First-principles data

formula & space group & theory & result \\
\hline
Ba2SrS3 & Immm & PBEsol & cell volume V 360.4 Å³; number of formula units Z 2 \\
As$_2$AuCo$_2$Ni & P$\bar{6}$2m & PET-OMat-S (machine-learned potential) & cell volume V (18 atoms) 252.4 Å³ \\
tausonite (O$_3$SrTi) & - & PBEsol & cell volume V 58.79 Å³; number of atoms in the cell 5 \\
NiSr$_3$ & P6$_3$22 & PBEsol & cell volume V 309.6 Å³; number of formula units Z 2; volume per atom 38.70 Å³ \\
CdCuO$_4$Sn$_2$ & Pm & MACE-MPA-0 (machine-learned potential) & cell volume V (8 atoms) 142.5 Å³; volume per atom 17.81 Å³ \\
Mo & Im-3m & revPBE & cell volume V (2 atoms) 31.79 Å³; volume per atom 15.90 Å³ \\
AlGa$_3$La$_2$Rh$_4$ & P$\bar{4}$m2 & r2SCAN & cell volume V 188.1 Å³; number of formula units Z 1 \\
CdTe$_4$Zn$_3$ & P$\bar{4}$3m & PET-OMAD-S (machine-learned potential) & cell volume V 236.0 Å³; number of formula units Z 1; volume per atom 29.50 Å³ \\